First-principles data

YFeB₂O₆ [R3̄] / DFT (PBEsol) (remark: not the ground state) / magnetic moment per formula unit 5.0 μB
MnFeGa [P6₃/mmc] / DFT (PBEsol) (remark: doubtful) / total magnetic moment 4.29 μB per formula unit
ScNbMnFe [P4₂/mmc] / MS-PBEl / total spin moment 0.00 μB per formula unit
KNi₄Pb₂ [I4/mcm] / DFT (PBE) / magnetic moment 0.00 μB per formula unit
KTiTe₂ [R3m] / r²SCAN+rVV10 (remark: the magnetic order is undecided) / total spin moment 0.00 μB/formula unit
Cr₂SbAsO₆ [R3] / r2SCAN meta-GGA / net magnetic moment 0.00 μB per formula unit
Ba₂PdTeO₆ [I4/m] / r2SCAN meta-GGA / magnetic moment per formula unit 0.00 μB
zincblende CuCl / HSE06 hybrid DFT / net magnetic moment 0.00 μB/formula unit
Li₄NbO₄ [P2/c] / r2SCAN meta-GGA (remark: the magnetic order is undecided) / total magnetic moment per formula unit 0.2 μB
SrCaGa₄ [P6/mmm] / r2SCAN meta-GGA / total magnetic moment 0.00 μB/formula unit
PbMgSc2O5 [Cmcm] / r2SCAN meta-GGA / magnetic moment per formula unit 0.00 μB
RhVO₄ [Cmcm] / r2SCAN meta-GGA / net magnetic moment 0.00 μB/formula unit